First-principles data

[DFT (r2SCAN)] SrIrSiO6 (space group P312): mean Bader atomic volume of strontium = 17.5 Å^3, mean Bader atomic volume of iridium = 11.0 Å^3, mean Bader atomic volume of silicon = 2.5 Å^3, mean Bader atomic volume of oxygen = 13.9 Å^3